Calculated properties

According to DFT-r2SCAN, La$_{2}$Mn$_{2}$CGe$_{2}$ (C2/m) has a conventional cell volume of 262.8 Å³, a number of formula units Z of 2 and a volume per atom of 18.77 Å³. At the DFT-r2SCAN level, rutile SnO$_{2}$ shows a conventional cell volume (Z = 2) of 72.51 Å³. At the r2SCAN+SOC level, ScZrGe$_{4}$ (F-43m) shows a conventional cell volume of 444.7 Å³ and a number of formula units Z of 4. At the DFT-HSE06 level, Ca$_{2}$NiGa$_{3}$Al$_{4}$ (P-4m2) shows a conventional cell volume of 191.2 Å³ and a number of atoms in the cell of 10. According to DFT-r2SCAN, Pt$_{3}$CuAl$_{2}$ (P3m1) has a conventional cell volume (6 atoms) of 88.00 Å³. At the r2SCAN+rVV10 level, NiAs-type ScTe shows a conventional cell volume of 101.3 Å³ and a number of formula units Z of 2. At the rev-vdW-DF2 level, AlN (F-43m) shows a conventional cell volume (Z = 4) of 85.01 Å³. At the MACE-MPA-0 (machine-learned potential) level, SrCoCuZn (R3m) shows a conventional cell volume (hexagonal axes) of 249.3 Å³, a number of atoms in the cell of 12 and a volume per atom of 20.78 Å³. At the r2SCAN+rVV10 level, K2YGaI6 (R3) shows a conventional cell volume (hexagonal axes, 30 atoms) of 1291 Å³ and a volume per atom of 43.04 Å³. At the DFT-r2SCAN level, Hf$_{3}$Ni$_{4}$Ge$_{4}$ (Immm) shows a conventional cell volume of 323.0 Å³, a number of formula units Z of 2 and a volume per atom of 14.68 Å³. At the r2SCAN+rVV10 level, Tl$_{4}$GeS$_{4}$ (Cc) shows a conventional cell volume (36 atoms) of 983.2 Å³. At the DFT-r2SCAN level, Ti3BiTe (P4/nmm) shows a conventional cell volume of 246.8 Å³, a number of atoms in the cell of 10 and a volume per atom of 24.68 Å³. At the r2SCAN+U+rVV10 level, CuSO4 (Pnma) shows a conventional cell volume of 266.4 Å³ and a number of atoms in the cell of 24. At the PBE+D3(BJ) level, SeS$_{2}$ (C2) shows a conventional cell volume (Z = 2) of 142.1 Å³. At the DFT-PBE level, CuBr2Cl4 (C2/m) shows a conventional cell volume (Z = 2) of 596.4 Å³. At the DFT-PBEsol level, In$_{4}$AlSb$_{5}$ (I-4m2) shows a conventional cell volume (20 atoms) of 669.1 Å³. At the DFT-r2SCAN level, Be$_{3}$ZnS$_{3}$Se (P3m1) shows a conventional cell volume of 131.3 Å³ and a number of formula units Z of 1. According to DFT-PBE, CuAu-ordered InGaP$_{2}$ (P-4m2) has a conventional cell volume of 94.17 Å³ and a number of atoms in the cell of 4. According to GFN1-xTB (tight binding), ZnTi2O4 (Fd-3m) has a conventional cell volume (56 atoms) of 563.9 Å³. According to rVV10, Sc$_{2}$Ge (P-3m1) has a conventional cell volume of 75.32 Å³, a number of atoms in the cell of 3 and a volume per atom of 25.11 Å³. According to DFT-PBE, In$_{3}$Ga$_{2}$AlN$_{6}$ (Cm) has a conventional cell volume of 331.4 Å³ and a number of atoms in the cell of 24. At the r2SCAN+U level, Na$_{2}$NiHfO$_{4}$ (P2/m) shows a conventional cell volume of 90.64 Å³ and a number of atoms in the cell of 8. According to DFT (LDA), SbS (P-3m1) has a conventional cell volume (12 atoms) of 286.4 Å³. At the vdW-DF3-opt2 level, double perovskite La$_{2}$MgTiO$_{6}$ shows a conventional cell volume (Z = 2) of 243.6 Å³.